First-principles data

Task: estimate the PET-MAD-S 1.6 (machine-learned potential) result for Sc2O3 (space group R-3c, rhombohedral).
Answer: cell volume (hexagonal axes) 349.8 Å³ and number of formula units Z 6

Q: What does r2SCAN+rVV10 give for MnP-type PdSi (space group Pnma, orthorhombic)?
A: The cell volume is 117.1 Å³, the number of formula units Z is 4 and the volume per atom is 14.64 Å³.

Task: estimate the PBE result for Sc2RuSi2 (space group C2/m, monoclinic).
Answer: cell volume (Z = 4) 345.8 Å³

Q: What does PET-OMAD-S (machine-learned potential) give for RhCu2 (space group P-3m1)?
A: The cell volume is 36.71 Å³, the number of atoms in the cell is 3 and the volume per atom is 12.24 Å³.

Task: estimate the PBEsol result for TaNb3Mo3Al (space group R3).
Answer: cell volume (hexagonal axes) 394.4 Å³ and number of formula units Z 3

Task: estimate the r²SCAN result for Mg6SeS5 (space group C2/m, monoclinic).
Answer: cell volume 434.2 Å³ and number of formula units Z 2

Task: estimate the r²SCAN result for LaMoGa (space group Pmmn, orthorhombic).
Answer: cell volume 1871 Å³, number of atoms in the cell 78 and volume per atom 23.99 Å³

Task: estimate the PBEsol result for MgZn2Se3 (space group I-4m2, tetragonal).
Answer: cell volume 283.3 Å³ and number of atoms in the cell 12

Task: estimate the r2SCAN+U result for Y16Ni15PoO56 (space group R-3m, rhombohedral).
Answer: cell volume (hexagonal axes, Z = 3) 2899 Å³

Task: estimate the r²SCAN result for BaYPt2P2 (space group P-3m1).
Answer: cell volume 129.3 Å³, number of formula units Z 1 and volume per atom 21.56 Å³

Q: What does r²SCAN give for zinc-blende CaO?
A: The cell volume (Z = 4) is 141.7 Å³.

Q: What does PBEsol give for Mg8Sr3Er (space group P-4m2, tetragonal)?
A: The cell volume is 352.0 Å³ and the number of atoms in the cell is 12.

Task: estimate the r2SCAN+rVV10 result for PdBi2 (space group I4/mcm, tetragonal).
Answer: cell volume 289.1 Å³, number of atoms in the cell 12 and volume per atom 24.09 Å³

Task: estimate the MACE-MPA-0+D3(BJ) (machine-learned potential) result for orthorhombic perovskite CdTiO3 (space group Pnma, orthorhombic).
Answer: cell volume (Z = 4) 222.6 Å³

Q: What does r²SCAN give for Y4As2Se3 (space group P-6m2)?
A: The cell volume is 250.3 Å³ and the number of formula units Z is 1.

Q: What does MACE-MPA-0 (machine-learned potential) give for MnAg3Se4 (space group I-42m, tetragonal)?
A: The cell volume (Z = 2) is 419.9 Å³.

Q: What does r2SCANh give for ZnHfTeO6 (space group R3)?
A: The cell volume (hexagonal axes, 27 atoms) is 325.6 Å³ and the volume per atom is 12.06 Å³.

Task: estimate the r²SCAN result for NiPt (space group P2/m, monoclinic).
Answer: cell volume 158.5 Å³ and number of formula units Z 6

Task: estimate the r²SCAN result for GdMg3 (space group Fm-3m, cubic).
Answer: cell volume 395.0 Å³ and number of formula units Z 4

Task: estimate the PBEsol result for Mg3Rh (space group P-1, triclinic).
Answer: cell volume 213.7 Å³ and number of formula units Z 3

Q: What does r²SCAN give for Y2MgPd2 (space group P4/mbm, tetragonal)?
A: The cell volume is 222.6 Å³, the number of formula units Z is 2 and the volume per atom is 22.26 Å³.

Q: What does PET-MAD-S 1.6 (machine-learned potential) give for CdIn2Te4 (space group P1, triclinic)?
A: The cell volume (Z = 2) is 505.0 Å³.

Task: estimate the SevenNet-l3i5 (machine-learned potential) result for Co2Pt2Rh3 (space group Cm, monoclinic).
Answer: cell volume 193.4 Å³ and number of formula units Z 2

Q: What does HSE06 give for BaMg2S3 (space group Immm, orthorhombic)?
A: The cell volume (12 atoms) is 275.5 Å³.

Task: estimate the GAM result for Sc3IrRhPb (space group I4/mmm, tetragonal).
Answer: cell volume (Z = 4) 480.4 Å³ and volume per atom 20.01 Å³

Q: What does r²SCAN give for SnSi2Ge (space group P3m1, trigonal)?
A: The cell volume is 96.83 Å³ and the number of atoms in the cell is 4.

Task: estimate the PBEsol result for K2BrCl (space group P-6m2).
Answer: cell volume (4 atoms) 163.0 Å³

Task: estimate the r²SCAN result for BeV3N4 (space group P63mc).
Answer: cell volume 132.3 Å³ and number of atoms in the cell 16

Q: What does HSE06 give for Ba4Sn3GeO12 (space group P1, triclinic)?
A: The cell volume is 368.1 Å³ and the number of formula units Z is 1.

Q: What does r²SCAN give for Ba3NTe (space group Cmcm, orthorhombic)?
A: The cell volume (40 atoms) is 1450 Å³ and the volume per atom is 36.25 Å³.

Task: estimate the MACE-MPA-0 (machine-learned potential) result for HgPb2Cl4 (space group C2/m, monoclinic) (remark: doubtful: it relaxed to a cell whose proportions differ from the given one's by over 8%).
Answer: cell volume (14 atoms) 586.8 Å³ and volume per atom 41.91 Å³

Q: What does PBE give for CaGa4As4 (space group P-3m1, trigonal)?
A: The cell volume (9 atoms) is 214.0 Å³ and the volume per atom is 23.78 Å³.